DFT (r2SCAN) gives rhombohedral Al6WO12 in R-3 a total magnetic moment per formula unit of 0.00 μB.
PBE0 gives wurtzite LiF a total magnetic moment per formula unit of 0.00 μB.
DFT (r2SCAN) gives half-Heusler ScPtSb in F-43m a total magnetic moment per formula unit of 0.00 μB.
DFT (r2SCAN) predicts that antiperovskite Ca3PbO in Pm-3m has a total magnetic moment per formula unit of 0.00 μB.
DFT (r2SCAN) predicts that monoclinic Hf2CoIn in C2/m has a total magnetic moment per formula unit of 0.00 μB.
DFT (r2SCAN) gives rhombohedral Cu2Cr3SnS8 in R-3m a total magnetic moment per formula unit of 0.00 μB.
r²SCAN+U predicts that FrZnNiF6 in Imma has a total magnetic moment per formula unit of 0.00 μB.
DFT (r2SCAN) predicts that cubic Sr12Ga6Al in Im-3 has a total magnetic moment per formula unit of 3.57 μB.
DFT (r2SCAN) gives La2V2Ge3 in P2/m a total magnetic moment per formula unit of 0.00 μB.
r²SCAN+U predicts that rhombohedral La3PuO6 in R-3 has a total magnetic moment per formula unit of 5.0 μB.
PBE0 predicts that hexagonal Ti5Si3 in P6_3/mcm has a total magnetic moment per formula unit of 0.00 μB.
r²SCAN+U+rVV10 gives rhombohedral Rb2NaNiBr6 in R-3m a total magnetic moment per formula unit of 0.00 μB.